Within r2SCAN meta-GGA, rhombohedral Sr$_{10}$N$_{5}$Br$_{4}$Cl (R$\bar{3}$m) is found to have an electric field gradient (EFG) V$_{zz}$ at chlorine nuclei of 1.45 ×10²¹ V/m², an EFG asymmetry (Cl) of 0.00, an abs(C$_{Q}$) for Cl of 2.86 MHz and a Cl NQR frequency ν$_{NQR}$ (highest line) of 1.43 MHz.
Within r2SCAN+rVV10, triclinic HgAl$_{2}$TeSe$_{3}$ (P1) is found to have an electric field gradient (EFG) V$_{zz}$ at tellurium nuclei of -23.4 ×10²¹ V/m² and an EFG asymmetry (Te) of 0.37.
Zr3IBr7 (P3m1) was studied in r2SCAN+rVV10, where its electric field gradient (EFG) V$_{zz}$ at zirconium nuclei equals -4.21 ×10²¹ V/m², its EFG asymmetry (Zr) equals 0.02, its abs(C$_{Q}$) for Zr equals 17.9 MHz, its Zr NQR frequency ν$_{NQR}$ (highest line) equals 5.38 MHz, its electric field gradient (EFG) V$_{zz}$ at iodine nuclei equals 11.3 ×10²¹ V/m² and its EFG asymmetry (I) equals 0.00.
Within r2SCAN meta-GGA, orthorhombic Cs$_{3}$AsO$_{4}$ (Pnma) is found to have an electric field gradient (EFG) V$_{zz}$ at arsenic nuclei of -1.10 ×10²¹ V/m², an EFG asymmetry (As) of 0.87, an abs(C$_{Q}$) for As of 8.31 MHz and an As NQR frequency ν$_{NQR}$ (highest line) of 4.65 MHz.
orthorhombic La$_{3}$Ru$_{2}$Pd$_{2}$Ge$_{4}$ (Immm) was studied in r2SCAN meta-GGA, where its electric field gradient (EFG) V$_{zz}$ at ruthenium nuclei equals 8.66 ×10²¹ V/m², its EFG asymmetry (Ru) equals 0.11, its abs(C$_{Q}$) for Ru equals 96.4 MHz, its Ru NQR frequency ν$_{NQR}$ (highest line) equals 28.8 MHz, its electric field gradient (EFG) V$_{zz}$ at palladium nuclei equals 16.2 ×10²¹ V/m² and its EFG asymmetry (Pd) equals 0.10.
orthorhombic La$_{2}$RhIrIn$_{4}$ (Amm2) was studied in r2SCAN meta-GGA, where its electric field gradient (EFG) V$_{zz}$ at rhodium nuclei equals 15.3 ×10²¹ V/m² and its EFG asymmetry (Rh) equals 0.16.
tetragonal BaSr$_{11}$Al$_{4}$O$_{16}$F$_{4}$ (P422) was studied in r2SCAN meta-GGA, where its electric field gradient (EFG) V$_{zz}$ at barium nuclei equals 10.8 ×10²¹ V/m², its EFG asymmetry (Ba) equals 0.00, its abs(C$_{Q}$) for Ba equals 61.4 MHz and its Ba NQR frequency ν$_{NQR}$ (highest line) equals 30.7 MHz.
Within r2SCAN+rVV10, C6H7ClCoN2O3 (P21/c) is found to have an electric field gradient (EFG) V$_{zz}$ at cobalt nuclei of -16.0 ×10²¹ V/m², an EFG asymmetry (Co) of 0.53, an abs(C$_{Q}$) for Co of 162 MHz, a Co NQR frequency ν$_{NQR}$ (highest line) of 33.8 MHz, an electric field gradient (EFG) V$_{zz}$ at chlorine nuclei of 7.52 ×10²¹ V/m² and an EFG asymmetry (Cl) of 0.14.
Within r2SCAN meta-GGA, rhombohedral Mg$_{2}$GaCr$_{3}$S$_{8}$ (R$\bar{3}$m) is found to have an electric field gradient (EFG) V$_{zz}$ at magnesium nuclei of 0.029 ×10²¹ V/m², an EFG asymmetry (Mg) of 0.00, an abs(C$_{Q}$) for Mg of 0.140 MHz, a Mg NQR frequency ν$_{NQR}$ (highest line) of 0.042 MHz, an electric field gradient (EFG) V$_{zz}$ at gallium nuclei of -0.84 ×10²¹ V/m² and an EFG asymmetry (Ga) of 0.00.
CaAg4In2Ga (R-3m) was studied in r2SCAN meta-GGA, where its electric field gradient (EFG) V$_{zz}$ at calcium nuclei equals -0.03 ×10²¹ V/m², its electric field gradient (EFG) V$_{zz}$ at indium nuclei equals 10.9 ×10²¹ V/m², its EFG asymmetry (In) equals 0.00, its abs(C$_{Q}$) for In equals 204 MHz, its In NQR frequency ν$_{NQR}$ (highest line) equals 34.1 MHz and its electric field gradient (EFG) V$_{zz}$ at gallium nuclei equals 1.00 ×10²¹ V/m².
orthorhombic NbRhGe (Pnma) was studied in r2SCAN meta-GGA, where its electric field gradient (EFG) V$_{zz}$ at germanium nuclei equals -1.83 ×10²¹ V/m², its EFG asymmetry (Ge) equals 0.44, its abs(C$_{Q}$) for Ge equals 8.70 MHz and its Ge NQR frequency ν$_{NQR}$ (highest line) equals 1.43 MHz.
Within r2SCAN+rVV10, Rb2LiGdCl6 (Fm-3m) is found to have an electric field gradient (EFG) V$_{zz}$ at rubidium nuclei of 0.00 ×10²¹ V/m², an electric field gradient (EFG) V$_{zz}$ at lithium nuclei of 0.00 ×10²¹ V/m², an electric field gradient (EFG) V$_{zz}$ at gadolinium nuclei of 0.00 ×10²¹ V/m², an electric field gradient (EFG) V$_{zz}$ at chlorine nuclei of 3.07 ×10²¹ V/m², an EFG asymmetry (Cl) of 0.00 and an abs(C$_{Q}$) for Cl of 6.06 MHz.
Within r2SCAN meta-GGA, rhombohedral PuS (R$\bar{3}$m) is found to have an electric field gradient (EFG) V$_{zz}$ at sulfur nuclei of -0.08 ×10²¹ V/m², an EFG asymmetry (S) of 0.00, an abs(C$_{Q}$) for S of 0.130 MHz and a S NQR frequency ν$_{NQR}$ (highest line) of 0.065 MHz.
Within r2SCAN meta-GGA, monoclinic Zr$_{3}$Zn$_{4}$Ga$_{2}$ (C2/m) is found to have an electric field gradient (EFG) V$_{zz}$ at gallium nuclei of 4.94 ×10²¹ V/m², an EFG asymmetry (Ga) of 0.02, an abs(C$_{Q}$) for Ga of 20.4 MHz and a Ga NQR frequency ν$_{NQR}$ (highest line) of 10.2 MHz.
tetragonal Ti$_{2}$MnPt (P4/mmm) was studied in r2SCAN meta-GGA, where its electric field gradient (EFG) V$_{zz}$ at titanium nuclei equals -0.39 ×10²¹ V/m², its EFG asymmetry (Ti) equals 0.87, its abs(C$_{Q}$) for Ti equals 2.33 MHz, its Ti NQR frequency ν$_{NQR}$ (highest line) equals 0.459 MHz, its electric field gradient (EFG) V$_{zz}$ at manganese nuclei equals -1.12 ×10²¹ V/m² and its EFG asymmetry (Mn) equals 0.00.
Within r2SCAN meta-GGA, hexagonal La$_{3}$In$_{3}$AlGe$_{2}$ (P$\bar{6}$2m) is found to have an electric field gradient (EFG) V$_{zz}$ at lanthanum nuclei of 7.07 ×10²¹ V/m², an EFG asymmetry (La) of 0.18, an abs(C$_{Q}$) for La of 35.2 MHz, a La NQR frequency ν$_{NQR}$ (highest line) of 7.52 MHz, an electric field gradient (EFG) V$_{zz}$ at indium nuclei of -5.22 ×10²¹ V/m² and an EFG asymmetry (In) of 0.12.
Within r2SCAN+rVV10, monoclinic C$_{12}$H$_{8}$CuN$_{4}$S$_{2}$ (C2/c) is found to have an electric field gradient (EFG) V$_{zz}$ at copper nuclei of -8.10 ×10²¹ V/m², an EFG asymmetry (Cu) of 0.03, an abs(C$_{Q}$) for Cu of 43.1 MHz, a Cu NQR frequency ν$_{NQR}$ (highest line) of 21.6 MHz, an electric field gradient (EFG) V$_{zz}$ at sulfur nuclei of 20.6 ×10²¹ V/m² and an EFG asymmetry (S) of 0.06.
tetragonal TaNb$_{2}$Ga (P4/mmm) was studied in r2SCAN meta-GGA, where its electric field gradient (EFG) V$_{zz}$ at tantalum nuclei equals 6.54 ×10²¹ V/m², its EFG asymmetry (Ta) equals 0.00, its abs(C$_{Q}$) for Ta equals 502 MHz, its Ta NQR frequency ν$_{NQR}$ (highest line) equals 108 MHz, its electric field gradient (EFG) V$_{zz}$ at niobium nuclei equals 2.41 ×10²¹ V/m² and its EFG asymmetry (Nb) equals 0.00.
Within r2SCAN meta-GGA, orthorhombic NiPtCu (Imm2) is found to have an electric field gradient (EFG) V$_{zz}$ at nickel nuclei of 2.28 ×10²¹ V/m², an abs(C$_{Q}$) for Ni of 8.94 MHz, a Ni NQR frequency ν$_{NQR}$ (highest line) of 5.02 MHz, an electric field gradient (EFG) V$_{zz}$ at copper nuclei of 0.74 ×10²¹ V/m² and an EFG asymmetry (Cu) of 0.14.
Within r2SCAN meta-GGA, Zr5Rh4Zn (P4/mmm) is found to have an electric field gradient (EFG) V$_{zz}$ at zinc nuclei of 2.19 ×10²¹ V/m², an EFG asymmetry (Zn) of 0.00, an abs(C$_{Q}$) for Zn of 6.47 MHz and a Zn NQR frequency ν$_{NQR}$ (highest line) of 1.94 MHz.
Within r2SCAN meta-GGA, Y2GaSe (R-3m) is found to have an electric field gradient (EFG) V$_{zz}$ at yttrium nuclei of 0.07 ×10²¹ V/m², an EFG asymmetry (Y) of 0.00, an electric field gradient (EFG) V$_{zz}$ at gallium nuclei of -12.2 ×10²¹ V/m², an EFG asymmetry (Ga) of 0.00, an abs(C$_{Q}$) for Ga of 50.4 MHz and a Ga NQR frequency ν$_{NQR}$ (highest line) of 25.2 MHz.
MnRh2Zn (P4/mmm) was studied in r2SCAN meta-GGA, where its electric field gradient (EFG) V$_{zz}$ at zinc nuclei equals 0.52 ×10²¹ V/m², its EFG asymmetry (Zn) equals 0.27, its abs(C$_{Q}$) for Zn equals 1.54 MHz and its Zn NQR frequency ν$_{NQR}$ (highest line) equals 0.454 MHz.
Within r2SCAN+rVV10, paraelectric SbSI is found to have an electric field gradient (EFG) V$_{zz}$ at antimony nuclei of -20.0 ×10²¹ V/m², an EFG asymmetry (Sb) of 0.09, an abs(C$_{Q}$) for Sb of 263 MHz, a Sb NQR frequency ν$_{NQR}$ (highest line) of 78.8 MHz, an electric field gradient (EFG) V$_{zz}$ at sulfur nuclei of -6.90 ×10²¹ V/m² and an EFG asymmetry (S) of 0.93.
Within r2SCAN+rVV10, orthorhombic CsYZnTe$_{2}$Se (Cmcm) is found to have an electric field gradient (EFG) V$_{zz}$ at zinc nuclei of -3.00 ×10²¹ V/m², an EFG asymmetry (Zn) of 0.05, an abs(C$_{Q}$) for Zn of 8.86 MHz, a Zn NQR frequency ν$_{NQR}$ (highest line) of 2.66 MHz, an electric field gradient (EFG) V$_{zz}$ at tellurium nuclei of 22.0 ×10²¹ V/m² and an EFG asymmetry (Te) of 0.13.
HfZr3Co8 (R3m) was studied in r2SCAN meta-GGA, where its electric field gradient (EFG) V$_{zz}$ at hafnium nuclei equals 0.13 ×10²¹ V/m², its EFG asymmetry (Hf) equals 0.00, its abs(C$_{Q}$) for Hf equals 10.5 MHz and its Hf NQR frequency ν$_{NQR}$ (highest line) equals 2.25 MHz.
Within r2SCAN meta-GGA, rhombohedral ScZr$_{4}$Ni$_{5}$Sn$_{5}$ (R3m) is found to have an electric field gradient (EFG) V$_{zz}$ at scandium nuclei of -0.28 ×10²¹ V/m², an EFG asymmetry (Sc) of 0.00, an abs(C$_{Q}$) for Sc of 1.48 MHz and a Sc NQR frequency ν$_{NQR}$ (highest line) of 0.318 MHz.
tetragonal Sr$_{2}$Ir$_{3}$PtGe$_{4}$ (P$\bar{4}$m2) was studied in r2SCAN meta-GGA, where its electric field gradient (EFG) V$_{zz}$ at strontium nuclei equals 2.40 ×10²¹ V/m², its EFG asymmetry (Sr) equals 0.23, its abs(C$_{Q}$) for Sr equals 17.7 MHz and its Sr NQR frequency ν$_{NQR}$ (highest line) equals 2.93 MHz.
Within r2SCAN+rVV10, orthorhombic CsZnI$_{3}$ (Cmc2$_{1}$) is found to have an electric field gradient (EFG) V$_{zz}$ at cesium nuclei of 2.89 ×10²¹ V/m², an EFG asymmetry (Cs) of 0.19, an abs(C$_{Q}$) for Cs of 0.240 MHz, a Cs NQR frequency ν$_{NQR}$ (highest line) of 0.051 MHz, an electric field gradient (EFG) V$_{zz}$ at zinc nuclei of -2.79 ×10²¹ V/m² and an EFG asymmetry (Zn) of 0.37.
Within r2SCAN meta-GGA, orthorhombic Zr$_{6}$NbIn$_{5}$ (Cmmm) is found to have an electric field gradient (EFG) V$_{zz}$ at niobium nuclei of -5.64 ×10²¹ V/m², an EFG asymmetry (Nb) of 0.53, an abs(C$_{Q}$) for Nb of 43.7 MHz and a Nb NQR frequency ν$_{NQR}$ (highest line) of 7.11 MHz.
Within r2SCAN meta-GGA, monoclinic Ag$_{2}$Mn$_{2}$GeS$_{6}$ (C2/m) is found to have an electric field gradient (EFG) V$_{zz}$ at germanium nuclei of 5.50 ×10²¹ V/m², an EFG asymmetry (Ge) of 0.08, an abs(C$_{Q}$) for Ge of 26.1 MHz and a Ge NQR frequency ν$_{NQR}$ (highest line) of 4.34 MHz.
monoclinic CsAgLaBr$_{6}$ (C2) was studied in r2SCAN+rVV10, where its electric field gradient (EFG) V$_{zz}$ at cesium nuclei equals -4.10 ×10²¹ V/m², its EFG asymmetry (Cs) equals 0.12, its abs(C$_{Q}$) for Cs equals 0.340 MHz, its Cs NQR frequency ν$_{NQR}$ (highest line) equals 0.073 MHz, its electric field gradient (EFG) V$_{zz}$ at silver nuclei equals -2.80 ×10²¹ V/m² and its EFG asymmetry (Ag) equals 0.09.
orthorhombic Ba$_{3}$LaTe$_{4}$ (Cmmm) was studied in r2SCAN+rVV10, where its electric field gradient (EFG) V$_{zz}$ at lanthanum nuclei equals 0.87 ×10²¹ V/m², its EFG asymmetry (La) equals 0.91, its abs(C$_{Q}$) for La equals 4.32 MHz and its La NQR frequency ν$_{NQR}$ (highest line) equals 0.843 MHz.